Simulation summary

At the hybrid DFT (HSE06) level, Ag3TeS3F in R3m shows a unit-cell volume (hexagonal axes, 24 atoms) of 583.8 Å³ and a volume per atom of 24.32 Å³.